{"compound": "Ta2AuSi", "space_group": "#123", "method": "HSE", "conventional cell volume [Å³]": 64.53, "number of formula units Z": 1}
{"compound": "Sc3CoC4", "space_group": "#71", "method": "PET-OMat-S (machine-learned potential)", "unit cell volume (16 atoms) [Å³]": 178.4}
{"compound": "NbV4Ni", "space_group": "F-43m", "method": "PET-OMat-S (machine-learned potential)", "volume of the unit cell [Å³]": 340.4, "number of atoms in the cell": 24}
{"compound": "Ni2Sc2O7", "space_group": "Fd-3m", "method": "r²SCAN", "conventional cell volume [Å³]": 843.9, "number of atoms in the cell": 88, "volume per atom [Å³]": 9.590}
{"compound": "Pd2Te2I", "space_group": "#164", "method": "r²SCAN+rVV10", "volume of the unit cell (Z = 1) [Å³]": 132.2}
{"compound": "HfVInN", "space_group": "#164", "method": "r²SCAN+D3(BJ)-ATM", "unit cell volume (Z = 2) [Å³]": 119.3}
{"compound": "Sn2B2O5", "space_group": "#1", "method": "r²SCAN", "volume of the unit cell (27 atoms) [Å³]": 351.5}
{"compound": "Chevrel-phase Mo3Te4", "method": "r²SCAN+rVV10", "unit cell volume (hexagonal axes) [Å³]": 1074, "number of formula units Z": 6}